Calculated properties

At the PBEsol+DMFT level, Al3Mo2Cu (P4/mmm) (+1% biaxial strain in the (001) plane) shows an electronic heat capacity coefficient γ of 9.804 mJ/(mol K²).
According to PBEsol+DMFT, ScPtNiIn (I-4m2, No. 119) has an electronic heat capacity coefficient γ of 6.348 mJ/(mol K²).
At the PET-OMAD-S (machine-learned potential) level, WC-type MoP shows an entropy at 298.15 K of 42.00 J/(mol K).
According to r2SCAN, ScRh3As2 (C2/m, No. 12) has an energy above hull of 55 meV/atom, a cohesive energy of 5.17 eV/atom, a states at Fermi level of 0.32 per eV per atom, an unenhanced Sommerfeld coefficient of 4.50 mJ/(mol K²) and a density of 8.71 g/cm³.
At the r²SCAN+U level, Sr2Mn3(HPO4)2(PO4)2 (P21/c, No. 14) shows a vibrational entropy (50 K) of 38 J/(mol K), a vibrational entropy (100 K) of 140 J/(mol K), a vibrational entropy (200 K) of 332 J/(mol K), a vibrational entropy (298 K) of 489 J/(mol K), a vibrational entropy (600 K) of 842 J/(mol K) and a vibrational entropy (1000 K) of 1148 J/(mol K).
According to PET-OMat, harmonic, on a structure that the potential relaxed and DFT didn't, MoMnSb2 (P21/m, No. 11) has a ratio of the lowest phonon gap's upper edge to its lower (1 if there is no gap) by a learned potential of 1, a zero-point energy by a learned potential of 27.2 meV per atom and a vibrational entropy at 298 K by a learned potential of 145.2 J/(mol K).
At the r2SCAN level, Ba2CaMg16 (R3m, No. 160) shows an energy above hull of 14 meV/atom, a cohesive energy of 1.83 eV/atom, a states at Fermi level of 0.54 per eV per atom, an unenhanced Sommerfeld coefficient of 23.9 mJ/(mol K²) and a density of 2.24 g/cm³.
According to PBEsol+DMFT, ordered Ba0.5Ca0.5Ta0.5Nb0.5O3 (F-43m, No. 216) (+1% uniaxial strain along [001]) has an electronic heat capacity coefficient γ of 4.395 mJ/(mol K²).
At the r²SCAN+rVV10 level, amorphous Si51Al39Zr10 oxynitride with 39% N (remark: a learned potential made the glass) shows a vibrational entropy at 300 K of 1.55 k_B per atom and a zero-point energy of 98.1 meV/atom.
According to PBEsol+DMFT, CrIr5RhPd (P4/mmm) has an electronic heat capacity coefficient γ of 25.912 mJ/(mol K²).
According to r2SCAN, Rh2Ge (P63/mmc, No. 194) has an energy above hull of 105 meV/atom, a cohesive energy of 5.28 eV/atom, a states at Fermi level of 0.68 per eV per atom, an unenhanced Sommerfeld coefficient of 4.83 mJ/(mol K²) and a density of 11.05 g/cm³. When Rh2Ge (PbCl2 type, Pnma) is measured, the density is 11.4 g/cm³ (pycnometry).
At the r²SCAN+rVV10 level, C12H8MnN10 (P-1) shows an isochoric heat capacity (50 K) of 99 J/(mol K), an isochoric heat capacity (100 K) of 183 J/(mol K), an isochoric heat capacity (200 K) of 276 J/(mol K), an isochoric heat capacity (298 K) of 350 J/(mol K), an isochoric heat capacity (600 K) of 524 J/(mol K) and an isochoric heat capacity (1000 K) of 632 J/(mol K).